* La₂Ru₃Pt (R-3m, #166), constrained to the La₂Ru₃Co lattice: PBEsol+DMFT largest lasting moment of a d shell in the paramagnet 0.167 μB, largest instantaneous moment of a d shell 1.551 μB, mass enhancement of the quasiparticles 1.205
* Cu2MoBr6 (R-3), on the lattice of Cu2MoCl6: PBEsol+DMFT largest lasting moment of a d shell in the paramagnet 1.861 μB, largest instantaneous moment of a d shell 2.436 μB, mass enhancement of the quasiparticles 2.706
* MgTiIrAl (F-43m, #216): PBEsol+DMFT largest lasting moment of a d shell in the paramagnet 0.057 μB, largest instantaneous moment of a d shell 1.636 μB
* Fe₅Co₆Ga (Immm, #71), neutral Fe-site vacancy (site 1 of 3), periodic cell with 24 atoms: PBEsol+DMFT largest lasting moment of a d shell in the paramagnet 2.484 μB, largest instantaneous moment of a d shell 2.722 μB
* KFeMo2O8 (P-3m1), (10-10) surface, 14.8 Å film: PBEsol+DMFT largest lasting moment of a d shell in the paramagnet 4.664 μB, largest instantaneous moment of a d shell 4.699 μB
* SrRhNiBiSb (P4/nmm, #129): PBEsol+DMFT largest lasting moment of a d shell in the paramagnet 0.121 μB, largest instantaneous moment of a d shell 1.131 μB, mass enhancement of the quasiparticles 1.172
* BaNbB₄ (P6/mmm, #191): PBEsol+DMFT largest lasting moment of a d shell in the paramagnet 0.088 μB, largest instantaneous moment of a d shell 1.666 μB, mass enhancement of the quasiparticles 1.026
* CuNi₂InSb (P3m1, #156): PBEsol+DMFT largest lasting moment of a d shell in the paramagnet 0.044 μB, largest instantaneous moment of a d shell 0.952 μB, mass enhancement of the quasiparticles 1.202
* PdPt₂AsTe (P2₁/m, #11), constrained to the PdNi₂AsTe lattice: PBEsol+DMFT largest lasting moment of a d shell in the paramagnet 0.020 μB, largest instantaneous moment of a d shell 0.723 μB, mass enhancement of the quasiparticles 1.008
* TaV₂ (Cmmm, #65), uniaxial strain ∥ [100]: +0.8%: PBEsol+DMFT largest lasting moment of a d shell in the paramagnet 0.437 μB, largest instantaneous moment of a d shell 1.927 μB, mass enhancement of the quasiparticles 1.313
* Mg₃MnO₄ (Cmmm, #65), Al dopant on a Mn site, site fraction 1/8: PBEsol+DMFT largest lasting moment of a d shell in the paramagnet 4.845 μB, largest instantaneous moment of a d shell 4.861 μB
* Sc₃CoAg₂ (P4/mmm, #123): PBEsol+DMFT largest lasting moment of a d shell in the paramagnet 0.348 μB, largest instantaneous moment of a d shell 1.461 μB, mass enhancement of the quasiparticles 1.217
* TaFeSb (P6₃mc, #186), constrained to the ZrFeSb lattice: PBEsol+DMFT largest lasting moment of a d shell in the paramagnet 0.149 μB, largest instantaneous moment of a d shell 1.745 μB
* CrN (Pnma, #62): PBEsol+DMFT largest lasting moment of a d shell in the paramagnet 0.311 μB, largest instantaneous moment of a d shell 1.879 μB, mass enhancement of the quasiparticles 1.453
* CuCo₅ (Cmmm, #65): PBEsol+DMFT largest lasting moment of a d shell in the paramagnet 1.036 μB, largest instantaneous moment of a d shell 1.660 μB, mass enhancement of the quasiparticles 2.455
* TiV₂CN₂ (I4/mmm, #139): PBEsol+DMFT largest lasting moment of a d shell in the paramagnet 0.370 μB, largest instantaneous moment of a d shell 1.776 μB, mass enhancement of the quasiparticles 1.463
* Sb₂VO₅ (P-1, #2): PBEsol+DMFT largest lasting moment of a d shell in the paramagnet 1.021 μB, largest instantaneous moment of a d shell 1.612 μB
* FePt₂Ni (P4/mmm, #123): PBEsol+DMFT largest lasting moment of a d shell in the paramagnet 2.816 μB, largest instantaneous moment of a d shell 2.980 μB
* ZrWMoN₂ (Cc, #9), neutral interstitial B, periodic cell with 30 atoms: PBEsol+DMFT largest lasting moment of a d shell in the paramagnet 0.119 μB, largest instantaneous moment of a d shell 1.730 μB
* Mn₂IrAl₂B₂ (Cmmm, #65): PBEsol+DMFT largest lasting moment of a d shell in the paramagnet 0.670 μB, largest instantaneous moment of a d shell 1.951 μB, mass enhancement of the quasiparticles 1.794
* VCd₁₂ (Im-3, #204): PBEsol+DMFT largest lasting moment of a d shell in the paramagnet 3.796 μB, largest instantaneous moment of a d shell 3.955 μB
* ZrPd5As (P4/mmm): PBEsol+DMFT largest lasting moment of a d shell in the paramagnet 0.016 μB, largest instantaneous moment of a d shell 0.746 μB, mass enhancement of the quasiparticles 1.025
* RhNiAg4 (Pmmm), on the lattice of RhPdAg4: PBEsol+DMFT largest lasting moment of a d shell in the paramagnet 0.679 μB, largest instantaneous moment of a d shell 1.177 μB
* Nb₃S₄ (P6₃/m, #176): PBEsol+DMFT largest lasting moment of a d shell in the paramagnet 0.088 μB, largest instantaneous moment of a d shell 1.657 μB